With r²SCAN, we obtain for a (011) slab of orthorhombic PtSi (Pnma, #62) a surface energy γ of 1.23 J/m^2.
With r²SCAN, we obtain for Lu2Ba2O5 (Ima2, #46) a longitudinal piezoelectric e constant maximised over direction of 0.46 C/m², a maximum longitudinal piezoelectric strain constant of 4.2 pC/N, a largest shear piezoelectric modulus d of 9.7 pC/N, a magnitude of the hydrostatic piezoelectric coefficient dh of 3.2 pC/N, a maximum g33 over all directions of 33.2 mV m/N and a largest electromechanical coupling k_t² of 1.1 %.
With r²SCAN, we obtain for CNAS (NbAl3Ca3Si2O14) an electron band mass of 3.70 m₀.
Calculations on AlAgSeS (Cc, #9) with GW (G0W0 from r2SCAN) yield a theoretical Eg^dir of 2.97 eV, a Z(VBM) of 0.78, a quasiparticle weight at the conduction band minimum of 0.81, a theoretical Eg (with SOC) of 2.96 eV and a theoretical SOC-corrected minimum direct gap of 2.96 eV.
Calculations on NpKI6 (C2/m, #12) with r2SCAN+rVV10 yield an E above hull of 119 meV atom⁻¹, a cohesive energy of 2.85 eV atom⁻¹, a ρ of 4.73 g/cc and a formation enthalpy with spin-orbit coupling of -1.032 eV atom⁻¹.
Calculations on BiCa4AsO (I4mm, #107) with r²SCAN yield a largest ωLO among the polar modes of 405 cm⁻¹.
With r²SCAN, we obtain for Al2Rh3Sr (P6/mmm, #191) a main component Vzz of the EFG tensor at Al of -2.77 ×10²¹ V/m², a quadrupole asymmetry parameter for aluminum of 0.00, a magnitude of e²qQ/h at the Al site of 9.83 MHz and a maximum aluminum nuclear quadrupole resonance (NQR) frequency of 2.95 MHz.
With r2SCAN+rVV10, we obtain for C11H13BrN2O2S2 (P-1, #2) a mh at 17° to [001] of 3.2 m₀, an effective mass of holes at 25° to the bc-plane normal of 12 m₀ and an effective mass of holes normal to the (010) plane of 48 m₀.
With r²SCAN, we obtain for Si2N2O (Cmc21) a minimum optical phonon frequency ω_min at the Γ point (imaginary modes negative) of 184.9 cm⁻¹, a direction-averaged lattice contribution to the thermal conductivity at room temperature of 92.40 W m⁻¹ K⁻¹ and an isotropic average of the lattice thermal conductivity tensor at room temperature in the absence of isotopic disorder of 94.00 W m⁻¹ K⁻¹.
Calculations on a (010) slab of Tl2Ag2USe4 (C2/m, #12) (6.3 Å thick layer) with PBEsol yield a surface energy γ of 0.51 J/m^2.
With r²SCAN, we obtain for InIr2Mg3 (Cmmm, #65) a main component Vzz of the EFG tensor at In of 11.4 ×10²¹ V/m², a quadrupole asymmetry parameter for indium of 0.38, a magnitude of e²qQ/h at the In site of 213 MHz and a maximum indium nuclear quadrupole resonance (NQR) frequency of 35.0 MHz.
With r²SCAN, we obtain for Ru6NbTa5 (Immm, #71) a Fermi-level DOS projected onto Ta 5d orbitals (per eV per Ta atom) of 0.51, a Fermi-level DOS projected onto Nb 4d orbitals (per eV per Nb atom) of 0.88 and a Fermi-level DOS projected onto Ru 4d orbitals (per eV per Ru atom) of 0.50.
With r²SCAN, we obtain for ZnSeO3 (Pnma) a dimensionless Fröhlich hole–phonon coupling constant of 4.62, a polaronic binding energy of a hole of 246 meV, a polaron effective mass mp* (holes) of 8.5 m₀ and a mean polar LO phonon energy of 50 meV.
With r2SCAN with spin–orbit coupling, we obtain for holes in CaBiO(CO3)F (Pcca) (remark: The holes are so heavy that they may hop rather than move in bands, which the calculation assumes) an absolute Seebeck coefficient S(T = 300 K) at doping level N = 1e+18 cm⁻³ of 782 μV K⁻¹, an absolute Seebeck coefficient S(T = 300 K) at doping level N = 1e+19 cm⁻³ of 584 μV K⁻¹, an absolute Seebeck coefficient S(T = 300 K) at doping level N = 1e+20 cm⁻³ of 388 μV K⁻¹ and an absolute Seebeck coefficient S(T = 300 K) at doping level N = 1e+21 cm⁻³ of 205 μV K⁻¹.
With HSE06, we obtain for Zn2Au2Ba3P4 (P-3m1, #164) (-2% biaxial strain parallel to (0001)) a theoretical Eg of 0.00 eV.
Calculations on Al9Mn2Sr (P6/mmm, #191) with PBE yield a formation energy from the elements of -0.21 eV atom⁻¹.
With r²SCAN, we obtain for RbY(SeO4)2 (P-3m1) a main component Vzz of the EFG tensor at Se of -7.30 ×10²¹ V/m² and a quadrupole asymmetry parameter for selenium of 0.00.
With r2SCAN+rVV10 with HSE06 band edges, we obtain for a substitutional oxygen impurity at the arsenic site (O_As) in MgBa2As2 (Cmc21, #36) (4a site, fractional coordinates 0, 0.17, 0.71, growth limit where the defect forms most readily) a formation energy (charge +1, Fermi level at VBM) of 0.94 eV, a formation energy (charge 0, Fermi level at VBM) of 2.20 eV, a formation energy (charge -1, Fermi level at VBM) of 3.85 eV and a formation energy (charge -2, Fermi level at VBM) of 5.47 eV.
Calculations on a substitutional zinc impurity at the gallium site (Zn_Ga) (next to 1 Ga, 1 S and 2 Te) in a sheet of Ga2TeS (substitution level 1/16) with r²SCAN yield a lattice constant a of 3.887 Å, a unit cell dimension b of 6.655 Å, a geometric thickness (center to center of the outermost atoms) of 5.220 Å, an average bond length at the dopant site (4 nearest neighbors) of 2.504 Å and a relative variation of the area per atom of 0.939 %.
Calculations on NbTa8 (I4/mmm, #139) with r²SCAN yield a shear modulus G of 62.5 GPa, a Young's modulus (Y) of 170 GPa, a ν of 0.36, a ρ of 15.8 g/cc, an inverse volume compressibility of 200 GPa and an A^U of 0.06.
With r2SCAN+rVV10 with HSE06 band edges, we obtain for hexagonal MoTe2(0001) covered by NbSi2(0001) (remark: this method failed a lab check: a barrier's change between two metals on one substrate) an Ec − EF at the interface of 0.25 eV and an EF − Ev at the interface of 0.96 eV.
Calculations on Sr6AmO8 (Fm-3m) with HSE06 yield a theoretical Eg^dir of 2.70 eV.
With r2SCAN with spin–orbit coupling, we obtain for CdSiAsP (Cc, #9) a 900 K intrinsic carrier concentration of 5.9e+15 cm⁻³.
With r²SCAN, we obtain for InHf2S4 (R-3m) a volume of 25.1 Å³/atom.